Ag2Ga2Sn (C2/m) by r²SCAN -> mean Ag Bader volume 19.9 Å^3, mean Ga Bader volume 17.2 Å^3, mean Sn Bader volume 23.3 Å^3
Sc6In3O2 (I4/mmm) by r2SCAN+rVV10 -> B0 84 GPa
Sc2SeS (R3m) by r²SCAN (remark: only rough, in a semimetal) -> ratio of the second-largest to the largest principal plasma energy 1
Pt2ZrGa (P63/mmc) by r²SCAN -> Pt 5d PDOS per atom integrated over occupied states 8.9, EF-referenced center of mass of the occupied Pt 5d partial DOS -3.84 eV, Zr 4d PDOS per atom integrated over occupied states 2.8, EF-referenced center of mass of the occupied Zr 4d partial DOS -2.81 eV, Ga 4s PDOS per atom integrated over occupied states 1.2, EF-referenced center of mass of the occupied Ga 4s partial DOS -7.23 eV
CmPt2 (Fd-3m) by GGA-PBEsol -> lowest zone-centre optic mode frequency (negative when imaginary) 46.30 cm⁻¹
LaTa2Fe3 (P4/mmm), spins ferromagnetic by BEEF-vdW -> density of states within about 0.4 eV of the Fermi energy 0.852 states/eV per atom, maximum spin magnetic moment on a single atom 0.000 μ_B
hexagonal Co(0001) deposited on cubic CdSe(110) by r2SCAN+rVV10 (remark: this method failed a lab check: work of separation) -> interface separation energy 1.45 J/m2
La4ScMg (P4/mmm) by r²SCAN -> optical dielectric constant (real part, 633 nm) -10, imaginary part of the dielectric constant at a wavelength of 633 nm 21